Computed values

r²SCAN+U gives the lithium bismuth nickel oxide Li$_4$BiNiO$_6$ (space group C2) a net moment of 0.00 μB/formula unit.
DFT-PBE gives the vanadium silicide V$_2$Si (space group I4/mmm) a total spin moment of 0.00 μB per formula unit.
DFT-r2SCAN gives GdCu intermetallic (space group Cmcm) a magnetic moment per formula unit of 0.00 μB.
HSE06+D3 gives N$_2$Se$_2$SCl (space group Pbca) a total spin moment of 0.00 μB/formula unit.